DFT results

[r²SCAN] LaPdSi in P2_1/c, No. 14: ω_p = 1.44 eV, root-mean-square Fermi velocity = 2.10 ×10⁵ m/s, ρ_0 × λ = 54.2 ×10⁻¹⁶ Ω m², minimum plasma frequency = 1.02 eV, ħω_p (max) = 1.62 eV, product of bulk resistivity and mean free path (ρ_0λ) along the optimal axis = 43.1 ×10⁻¹⁶ Ω m²
[r²SCAN] Sr2Au6Ga in Fm-3m, No. 225: ω_p = 5.92 eV, root-mean-square Fermi velocity = 10.4 ×10⁵ m/s, ρ_0 × λ = 15.2 ×10⁻¹⁶ Ω m²
[r²SCAN] Ce2CmO6 in P-3m1: ω_p = 1.16 eV, root-mean-square Fermi velocity = 1.94 ×10⁵ m/s, ρ_0 × λ = 76.7 ×10⁻¹⁶ Ω m², minimum plasma frequency = 0.13 eV, ħω_p (max) = 1.42 eV, product of bulk resistivity and mean free path (ρ_0λ) along the optimal axis = 51.5 ×10⁻¹⁶ Ω m²
[r²SCAN] YTaIr in Imma, No. 74: ω_p = 4.18 eV, root-mean-square Fermi velocity = 4.47 ×10⁵ m/s, ρ_0 × λ = 13.0 ×10⁻¹⁶ Ω m², minimum plasma frequency = 3.75 eV, ħω_p (max) = 4.87 eV, product of bulk resistivity and mean free path (ρ_0λ) along the optimal axis = 9.68 ×10⁻¹⁶ Ω m²
[r²SCAN] La3Zn2Si2 in C2/m, No. 12: ω_p = 3.01 eV, root-mean-square Fermi velocity = 3.62 ×10⁵ m/s, ρ_0 × λ = 20.9 ×10⁻¹⁶ Ω m², minimum plasma frequency = 2.65 eV, ħω_p (max) = 3.54 eV, product of bulk resistivity and mean free path (ρ_0λ) along the optimal axis = 15.2 ×10⁻¹⁶ Ω m²
[r²SCAN] TiNi3Zn2 in P4/mmm, No. 123: ω_p = 4.38 eV, root-mean-square Fermi velocity = 4.40 ×10⁵ m/s, ρ_0 × λ = 12.3 ×10⁻¹⁶ Ω m², minimum plasma frequency = 4.18 eV, ħω_p (max) = 4.76 eV, product of bulk resistivity and mean free path (ρ_0λ) along the optimal axis = 12.0 ×10⁻¹⁶ Ω m²
[r²SCAN] MgRh5 in Cmmm, No. 65: ω_p = 4.64 eV, root-mean-square Fermi velocity = 3.02 ×10⁵ m/s, ρ_0 × λ = 7.68 ×10⁻¹⁶ Ω m², minimum plasma frequency = 3.47 eV, ħω_p (max) = 5.31 eV, product of bulk resistivity and mean free path (ρ_0λ) along the optimal axis = 5.83 ×10⁻¹⁶ Ω m²
[r²SCAN] Zr4CuC2N in R-3m, No. 166: ω_p = 3.28 eV, root-mean-square Fermi velocity = 3.46 ×10⁵ m/s, ρ_0 × λ = 17.2 ×10⁻¹⁶ Ω m², minimum plasma frequency = 3.15 eV, ħω_p (max) = 3.35 eV, product of bulk resistivity and mean free path (ρ_0λ) along the optimal axis = 16.4 ×10⁻¹⁶ Ω m²
[r²SCAN] Cu2GaSe2S in Cc, No. 9: ω_p = 2.63 eV, root-mean-square Fermi velocity = 3.31 ×10⁵ m/s, ρ_0 × λ = 25.1 ×10⁻¹⁶ Ω m², minimum plasma frequency = 2.22 eV, ħω_p (max) = 3.04 eV, product of bulk resistivity and mean free path (ρ_0λ) along the optimal axis = 18.1 ×10⁻¹⁶ Ω m²
[r²SCAN] Ca3Ga3Ge2 in Cmcm, No. 63: ω_p = 2.96 eV, root-mean-square Fermi velocity = 5.20 ×10⁵ m/s, ρ_0 × λ = 31.2 ×10⁻¹⁶ Ω m², minimum plasma frequency = 1.80 eV, ħω_p (max) = 3.97 eV, product of bulk resistivity and mean free path (ρ_0λ) along the optimal axis = 18.6 ×10⁻¹⁶ Ω m²
[r²SCAN] Sc3MgN in Cm, No. 8: ω_p = 2.03 eV, root-mean-square Fermi velocity = 2.01 ×10⁵ m/s, ρ_0 × λ = 25.8 ×10⁻¹⁶ Ω m², minimum plasma frequency = 1.08 eV, ħω_p (max) = 2.55 eV, product of bulk resistivity and mean free path (ρ_0λ) along the optimal axis = 17.2 ×10⁻¹⁶ Ω m²
[r²SCAN] La2PtSi in P21/m: ω_p = 2.40 eV, root-mean-square Fermi velocity = 3.43 ×10⁵ m/s, ρ_0 × λ = 31.3 ×10⁻¹⁶ Ω m², minimum plasma frequency = 2.10 eV, ħω_p (max) = 2.54 eV, product of bulk resistivity and mean free path (ρ_0λ) along the optimal axis = 27.7 ×10⁻¹⁶ Ω m²